First-principles data

| Formula | Space group | Method | Result |
|---|---|---|---|
| GeVTe4 | Cmc21, no. 36 | r²SCAN+rVV10 | field gradient Vzz (Ge) -10.6 ×10²¹ V/m²; field gradient's asymmetry (Ge) 0.29; quadrupole coupling size (Ge) 50.3 MHz; highest NQR line (Ge) 8.33 MHz; field gradient Vzz (V) 3.25 ×10²¹ V/m²; field gradient's asymmetry (V) 0.31 |
| Ni(O2)F | C2221, no. 20 | r²SCAN+U | field gradient Vzz (Ni) 6.87 ×10²¹ V/m²; field gradient's asymmetry (Ni) 0.22; quadrupole coupling size (Ni) 26.9 MHz; highest NQR line (Ni) 13.6 MHz; field gradient Vzz (O) 22.3 ×10²¹ V/m²; field gradient's asymmetry (O) 0.45 |
| Rb6Au2OF | R-3m | r²SCAN+rVV10 | field gradient Vzz (F) -0.75 ×10²¹ V/m²; field gradient's asymmetry (F) 0.00 |
| Au5Ge2Bi2 | C2/m | r²SCAN | field gradient Vzz (Ge) 8.30 ×10²¹ V/m²; field gradient's asymmetry (Ge) 0.49; quadrupole coupling size (Ge) 39.3 MHz; highest NQR line (Ge) 6.43 MHz; field gradient Vzz (Bi) -16.3 ×10²¹ V/m²; field gradient's asymmetry (Bi) 0.88 |